Simulation summary

We ran r2SCAN+rVV10 on NaHF2(01-12) [R-3m] on AlP(110) [F-43m] and found that its ideal work of separation is 0.79 J m⁻², its shortest interfacial contact distance is 1.81 angstrom and its interfacial dipole is -2.63 eV.
When CoAl(110) [Pm-3m] on Pt2Si(112) [I4/mmm], lattice match 3 is calculated with r2SCAN+rVV10, the ideal work of separation is 3.71 J m⁻², the shortest interfacial contact distance is 2.36 angstrom and the contact potential difference Φ(CoAl) − Φ(Pt2Si) is -0.373 eV.
When Cu2CdSiTe4(103) [I-42m] on AgScO2(0001) [R-3m] is calculated with r2SCAN+rVV10, the ideal work of separation is 1.48 J m⁻², the shortest interfacial contact distance is 1.90 angstrom and the interfacial dipole is 1.51 eV.
When Fm-3m Cu(100) on I41/a SrWO4(001) is calculated with r2SCAN+rVV10 (remark: this method failed a lab check: work of separation), the ideal work of separation is 0.637 J m⁻².
We ran r2SCAN+rVV10 on Ta(110)/AlF3(01−12) (remark: this method failed a lab check: a work of adhesion's change between two substrates) and found that its ideal work of separation is 1.00 J m⁻², its work of adhesion (capped at twice the metal surface energy) is 1.00 J m⁻² and its contact angle is 130 °.
When BN(100) [F-43m] on KMgF3(100) [Pm-3m] is calculated with r2SCAN+rVV10, the ideal work of separation is 1.09 J m⁻², the shortest interfacial contact distance is 1.43 angstrom and the interfacial dipole is 1.26 eV.
We ran r2SCAN+rVV10 on Fm-3m BaF2(111) on C2/c Bi2Se3O10(110) and found that its ideal work of separation is 0.415 J m⁻², its shortest interfacial contact distance is 2.19 angstrom and its interfacial dipole is -0.464 eV.
When P-4m2 Si3Ge(112) [diamond structure (110)] on Cmcm InBr(110) is calculated with r2SCAN+rVV10, the ideal work of separation is 1.03 J m⁻², the shortest interfacial contact distance is 2.32 angstrom and the interfacial dipole is -0.0677 eV.
When AlGa3N4(010) [Cm] [wurtzite (11-20)] on YOF(0001) [R-3m] is calculated with r2SCAN+rVV10, the ideal work of separation is 0.71 J m⁻², the shortest interfacial contact distance is 1.75 angstrom and the interfacial dipole is 1.14 eV.
When Hf3Te2(001) [I4/mmm] on Cu(110) [Fm-3m], lattice match 2 is calculated with r2SCAN+rVV10, the ideal work of separation is 1.11 J m⁻², the shortest interfacial contact distance is 2.63 angstrom and the contact potential difference Φ(Hf3Te2) − Φ(Cu) is -0.479 eV.
We ran r2SCAN+rVV10 on MoS2(0001) [P6_3/mmc] on BN(0001) [P6_3/mmc] and found that its ideal work of separation is 0.341 J m⁻², its shortest interfacial contact distance is 3.38 angstrom and its interfacial dipole is 0.241 eV.
We ran r2SCAN+rVV10 on Al(110) [Fm-3m] on LaOS(111) [Cmce] (remark: this method failed a lab check: work of separation) and found that its ideal work of separation is 1.35 J m⁻².
When I4/mmm MoSi2(110) on Im-3m W(111) is calculated with r2SCAN+rVV10, the ideal work of separation is 4.74 J m⁻², the shortest interfacial contact distance is 2.39 angstrom and the contact potential difference Φ(MoSi2) − Φ(W) is -0.0982 eV.
We ran r2SCAN+rVV10 on SrPd2(111) [Fd-3m] on YPt2(111) [Fd-3m] and found that its ideal work of separation is 3.06 J m⁻², its shortest interfacial contact distance is 2.74 angstrom and its contact potential difference Φ(SrPd2) − Φ(YPt2) is 0.339 eV.
We ran r2SCAN+rVV10 on Al(001)/BeAl2O4(101) (remark: this method failed a lab check: a work of adhesion's change between two substrates) and found that its ideal work of separation is 1.22 J m⁻², its work of adhesion (capped at twice the metal surface energy) is 1.22 J m⁻² and its contact angle is 89 °.
We ran r2SCAN+rVV10 on Au(111)/ThO2(110) (remark: this method failed a lab check: a work of adhesion's change between two substrates) and found that its ideal work of separation is 0.850 J m⁻², its work of adhesion (capped at twice the metal surface energy) is 0.850 J m⁻² and its contact angle is 108 °.
We ran r2SCAN+rVV10 on Fm-3m Pt(100) on Fm-3m NaI(100) (remark: this method failed a lab check: work of separation) and found that its ideal work of separation is 0.898 J m⁻².
When Pa-3 MgTe2(110) on P4/nmm NdSF(001) is calculated with r2SCAN+rVV10, the ideal work of separation is 0.337 J m⁻², the shortest interfacial contact distance is 2.68 angstrom and the interfacial dipole is 0.142 eV.
When Cr3Si(100) [Pm-3n] on TbN(100) [Fm-3m] is calculated with r2SCAN+rVV10 (remark: this method failed a lab check: work of separation), the ideal work of separation is 2.47 J m⁻².
When Au(111) [Fm-3m] on CaSe(100) [Fm-3m], lattice match 2 is calculated with r2SCAN+rVV10 (remark: this method failed a lab check: work of separation), the ideal work of separation is 0.883 J m⁻².
When GeS(001) [Pnma] on ZnP2(001) [P4_32_12] is calculated with r2SCAN+rVV10, the ideal work of separation is 0.41 J m⁻², the shortest interfacial contact distance is 2.38 angstrom and the interfacial dipole is -0.11 eV.
When Pt(100) [Fm-3m] on MnAs(10-10) [P6_3/mmc] is calculated with r2SCAN+rVV10, the ideal work of separation is 3.36 J m⁻², the shortest interfacial contact distance is 2.38 angstrom and the contact potential difference Φ(Pt) − Φ(MnAs) is 0.903 eV.
When AlSb(100) [F-43m] on CdSnAs2(100) [I-42d], lattice match 3 is calculated with r2SCAN+rVV10, the work of separation W_sep is 1.86 J m⁻² and the shortest interfacial contact distance is 2.45 angstrom.
We ran r2SCAN+rVV10 on Hf(10-11) [P6_3/mmc] on Au(110) [Fm-3m], lattice match 3 and found that its ideal work of separation is 4.15 J m⁻², its shortest interfacial contact distance is 2.74 angstrom and its contact potential difference Φ(Hf) − Φ(Au) is -0.977 eV.